Computed values

| crystal | space group | method | density [g/cc] | energy above the lowest-energy combination of other phases [meV per atom] | atomisation energy per atom [eV atom⁻¹] |
|---|---|---|---|---|---|
| hexagonal Rb2ZrO3 (rubidium zirconate) | P6_3/mcm | DFT (r2SCAN) | 5.09 | 82 | 5.20 |